Computed values

r2SCAN gives L21 Co2MnSb a ρ of 9.18 g/cm^3, a decomposition energy (negative if stable) of -22 meV/atom, a cohesive energy of the solid of 3.97 eV/atom and a D(E_F) of 0.20 per eV per atom. optB88-vdW predicts that a nanosheet of BN [P-6m2] (1 monolayer) has a cleavage energy of 0.42 J m⁻². r2SCAN predicts that orthorhombic NaNH2 has a net magnetic moment μ of 0.00 μ_B/atom. PBE predicts that CsCl-type RuAl (applied [110]–[001] shear of +1.5%) has a density of states within about 0.2 eV of the Fermi energy of 0.812 states/eV per atom, an average band velocity magnitude at E_F of 5.444 10⁵ m/s, a direction-averaged Drude plasma frequency of 7.676 eV, a direction-averaged ρλ of 5.644 10⁻¹⁶ Ω m², an E_strained − E_unstrained of 1.198 meV/atom and a shearing stress (τ) of 1.891 GPa. HSE06 gives PtSnSe [Pca21] a calculated bandgap of 0.65 eV. r2SCAN gives Cr6NiPt [Pm-3] a site magnetic moment (max.) of 2.39 Bohr magnetons, a saturation magnetization of 0.00 T, a Fermi-level spin polarization magnitude of 0.0 % and an energy gain of the FM state over the most stable alternative spin configuration of -306 meV per magnetic atom. HSE06 predicts that KSrGeF7 [C2] has a calculated bandgap of 7.57 eV. r2SCAN gives NbRuCo2 [P4/mmm] a volume per atom of 12.7 Å^3/atom.